DFT results

* CoGaH$_{2}$Th (P6$_{3}$/mmc, No. 194), (10$\bar{1}$2)-oriented surface: RPBE ΔE$_{ads}$ of undissociated N$_{2}$ at the RPBE level -0.53 eV